With r2SCAN, we obtain for intermetallic Mg2Pt2Sn (Immm) (remark: metallic, and in good metals electrons carry most of the heat) a B/G of 3.03, a longitudinal sound velocity of 3.96 km/s, a transverse sound velocity of 1.90 km/s, an average sound speed v_avg of 2.13 km/s, a T_D of 239 K and a minimum lattice thermal conductivity κ_min of 0.61 W/mK.
Calculations on NbWMoO9 (niobium tungsten molybdenum oxide) (P3m1) with r2SCAN yield a formation enthalpy of -2.19 eV atom⁻¹.
With r2SCAN, we obtain for the point defect V_S^{0} (site 6 of 6) in Cd4Hg3S6Se (R3m) (42-atom cell) a cell spin magnetic moment of 0.000 μ_B and a maximum local spin moment of 0.000 μ_B.
Calculations on RaPuF6 (radium plutonium fluoride) (R-3m) with r2SCAN+U yield a shortest Pu–F distance of 2.17 Å and a shortest Ra–F distance of 2.68 Å.
With r2SCAN, we obtain for BiSc2TeO8 (Cmmm) a real part of the dielectric constant at a wavelength of 633 nm of 3.8 and an imaginary part of the dielectric constant at a wavelength of 633 nm of 0.61.
With r2SCAN+rVV10, we obtain for K6SrBr8 (potassium strontium bromide) (Fm-3m) a computed bandgap energy of 5.17 eV.
With r2SCAN, we obtain for HgB4O6F2 (P-1) a hull distance of 0.0 meV per atom, a cohesive energy E_c of 5.74 eV atom⁻¹, a density ρ of 4.21 g/cc and a ΔH_f (incl. SOC) of -2.351 eV atom⁻¹.
Calculations on a self-localized hole in Ba3Hf2O7 (barium hafnium oxide) (I4/mmm) with r2SCAN yield a trapping energy E_trap of 0.48 eV, a level energy relative to the VBM (E − E_VBM) of 1.46 eV, a distortion energy E_dist of 0.98 eV and a hopping barrier of 0.06 eV.
With r2SCAN+SOC, we obtain for copper gallium telluride (CuGaTe2) (R3m) (remark: The undoped crystal's own electrons and holes change the coefficient by 10 μV/K or more up to 10²⁰ per cm³ at 300 K, up to 10²¹ at 600 K and up to 10²¹ at 900 K, and the second set's often at heavier doping and lower temperature too. Those values, of which some even have their sign reversed, hang on the overlap, and on giving electrons and holes the same relaxation time. r2SCAN can close a real gap. HSE06 gives these bands no gap) an intrinsic carrier density at 300 K of 2.1e+20 cm⁻³, an intrinsic carrier density at 600 K of 2.6e+20 cm⁻³ and an intrinsic carrier density at 900 K of 3.3e+20 cm⁻³.
Calculations on Be2MgCdSe4 (I-4) with PBEsol yield an arithmetic mean of the Voigt and Reuss shear moduli of 28.07 GPa, a VRH-averaged elastic modulus E of 73.26 GPa, a second-order elastic constant C11 of 94.41 GPa, a second-order elastic constant C12 of 50.78 GPa and a second-order elastic constant C13 of 50.45 GPa.
With r2SCAN, we obtain for intermetallic Pd7Cu (Fm-3m) a copper electric field gradient (V_zz) of 0.00 ×10²¹ V/m².
Calculations on the point defect N_S in La3AgSiS7 (P63) (site 6c at 0.12 0.59 0.77) with r2SCAN with HSE06 band edges yield a (+/-) charge transition level above the VBM of 0.81 eV and a (+/-) charge transition level below the CBM of 1.99 eV.
Calculations on N vacancy in Ga2AlN3 (Imm2) (site 4d at 0 0.16 0.76, in the growth that favours it most) with r2SCAN with HSE06 band edges yield a formation energy ΔE_f with the Fermi level at the center of the bandgap of 1.81 eV.
With r2SCAN, we obtain for AlB2-type zirconium diboride (at 600 K) (remark: metallic, and in good metals electrons carry most of the heat; by r2SCAN, their part is 140 W/(m K) at 300 K; the lattice part leaves out scattering by electrons, so may be too high) an a-axis phonon thermal conductivity κ_ph of 41 W/mK, a LTC along the b-axis of 41 W/mK and a κ_lat (c axis) of 33 W/mK.
Calculations on AcFeO3 (actinium iron oxide) (Imma) with r2SCAN+SOC yield a Fe orbital moment for magnetization along the c axis of 0.020 μ_B and a Fe orbital magnetic moment (spin quantization axis along b) of 0.019 μ_B.
Calculations on Sb6S3Se2Te4 (Cm) (at 4.5 GPa) with rVV10 yield a softest optical mode frequency at q = 0 (negative if unstable) of 39.71 1/cm.
Calculations on intermetallic Ti2Co (I4/mmm) with HSE06 (remark: without LO-TO splitting) yield a highest-frequency Γ mode without LO–TO splitting of 336 1/cm.
With r2SCAN, we obtain for intermetallic YScRuPt (F-43m) a bare Drude plasma energy of 4.44 eV, a lowest plasmon energy of 12.39 eV, a localised surface plasmon Q factor (−ε_1/ε_2) for 633 nm light of 0.55, a solar absorptivity of the opaque material of 39 %, a visible light transmittance of a 10 nm film of 42 % and an interband ε_2 averaged over 800–2500 nm of 47.
Calculations on CaY2HfTe6 (C2/m) with r2SCAN+rVV10 yield a magnetic moment of 0.00 Bohr magnetons per atom.
Calculations on p-type conduction in Ga2AlTe3 (gallium aluminum telluride) (C2/m) with HSE06+SOC yield a thermoelectric power (TEP) at 600 K with doping of 1e+18 per cubic centimetre of 581 μV/K, a thermoelectric power (TEP) at 600 K with doping of 1e+19 per cubic centimetre of 383 μV/K, a thermoelectric power (TEP) at 600 K with doping of 1e+20 per cubic centimetre of 191 μV/K and a thermoelectric power (TEP) at 600 K with doping of 1e+21 per cubic centimetre of 55 μV/K.
Calculations on interstitial vanadium in calcium metavanadate (CaV2O6) (C2/m) with HSE06 yield an acceptor ionization energy (0/-) of 3.19 eV and a (0/-) charge transition level below the CBM of 1.31 eV.
Calculations on RbCrSnS4 (rubidium chromium tin sulfide) (Pm) with r2SCAN+rVV10 yield an energy separation to the next valence band of the same spin of 0.00 eV.
Calculations on CsRb3K2As2 (P3m1) (+1% uniaxial strain along [0001]) with r2SCAN yield a lattice parameter a of 5.891 Å, a lattice parameter c of 11.16 Å, a density ρ of 3.056 g/cc, a mean nearest-neighbour distance of 3.539 Å, a minimum first-shell distance around As of 3.401 Å and a maximum first-shell bond length around arsenic of 3.891 Å.
With r2SCAN, we obtain for Ca3MoN4 (calcium molybdenum nitride) (Pmn21) (remark: signs depend on the cell's orientation) an electronic contribution to the Pockels coefficient r33 of 0.74 pm/V, an electronic contribution to the Pockels coefficient r13 of -0.54 pm/V, an electronic contribution to the Pockels coefficient r23 of -0.33 pm/V, an electronic contribution to the Pockels coefficient r51 of -0.54 pm/V and an electronic contribution to the Pockels coefficient r42 of -0.32 pm/V.